According to DFT-r2SCAN, Mg3BN3 [P6_3/m, hexagonal] has an electric field gradient (EFG) V_zz at magnesium nuclei of -1.74 ×10²¹ V/m², a Mg quadrupolar asymmetry parameter η_Q of 0.80, a magnitude of C_Q(Mg) of 8.37 MHz, a highest Mg NQR frequency of 2.29 MHz, an electric field gradient (EFG) V_zz at boron nuclei of 2.40 ×10²¹ V/m² and a B quadrupolar asymmetry parameter η_Q of 0.00.
At the r2SCAN+rVV10 level, RbLiTiSe3 [C2/c] shows an electric field gradient (EFG) V_zz at rubidium nuclei of 2.74 ×10²¹ V/m², a Rb quadrupolar asymmetry parameter η_Q of 0.63, a magnitude of C_Q(Rb) of 8.84 MHz, a highest Rb NQR frequency of 4.71 MHz, an electric field gradient (EFG) V_zz at lithium nuclei of -0.044 ×10²¹ V/m² and a Li quadrupolar asymmetry parameter η_Q of 0.88.
According to r2SCAN+rVV10, BiGa2La [P4/mmm, tetragonal] has an electric field gradient (EFG) V_zz at lanthanum nuclei of -5.28 ×10²¹ V/m², a La quadrupolar asymmetry parameter η_Q of 0.00, a magnitude of C_Q(La) of 26.3 MHz, a highest La NQR frequency of 5.63 MHz, an electric field gradient (EFG) V_zz at gallium nuclei of -6.87 ×10²¹ V/m² and a Ga quadrupolar asymmetry parameter η_Q of 0.94.
At the DFT-r2SCAN level, Zr5SiSb2 [I4/mcm, tetragonal] shows an electric field gradient (EFG) V_zz at silicon nuclei of 4.41 ×10²¹ V/m², a Si quadrupolar asymmetry parameter η_Q of 0.00, an electric field gradient (EFG) V_zz at antimony nuclei of 12.1 ×10²¹ V/m², a Sb quadrupolar asymmetry parameter η_Q of 0.98, a magnitude of C_Q(Sb) of 159 MHz and a highest Sb NQR frequency of 42.1 MHz.
According to r2SCAN+rVV10, AgP2F12 [P-1, triclinic] has an electric field gradient (EFG) V_zz at silver nuclei of -21.8 ×10²¹ V/m², an Ag quadrupolar asymmetry parameter η_Q of 0.19, an electric field gradient (EFG) V_zz at phosphorus nuclei of -1.76 ×10²¹ V/m² and a P quadrupolar asymmetry parameter η_Q of 0.97.
At the DFT-r2SCAN level, CaAg10In2 [Fmmm] shows an electric field gradient (EFG) V_zz at calcium nuclei of -0.11 ×10²¹ V/m², a Ca quadrupolar asymmetry parameter η_Q of 0.80, a magnitude of C_Q(Ca) of 0.107 MHz, a highest Ca NQR frequency of 0.021 MHz, an electric field gradient (EFG) V_zz at indium nuclei of -4.87 ×10²¹ V/m² and an In quadrupolar asymmetry parameter η_Q of 0.37.
According to DFT-r2SCAN, La3Ca2Ge3 [P6_3/mcm, hexagonal] has an electric field gradient (EFG) V_zz at calcium nuclei of 0.12 ×10²¹ V/m², a Ca quadrupolar asymmetry parameter η_Q of 0.12, a magnitude of C_Q(Ca) of 0.117 MHz, a highest Ca NQR frequency of 0.025 MHz, an electric field gradient (EFG) V_zz at lanthanum nuclei of -8.25 ×10²¹ V/m² and a La quadrupolar asymmetry parameter η_Q of 0.50.
According to r2SCAN+rVV10, In3CuAs2Se2 [P-4m2, tetragonal] has an electric field gradient (EFG) V_zz at copper nuclei of 0.40 ×10²¹ V/m², a Cu quadrupolar asymmetry parameter η_Q of 0.00, a magnitude of C_Q(Cu) of 2.10 MHz, a highest Cu NQR frequency of 1.05 MHz, an electric field gradient (EFG) V_zz at arsenic nuclei of 1.44 ×10²¹ V/m² and an As quadrupolar asymmetry parameter η_Q of 0.20.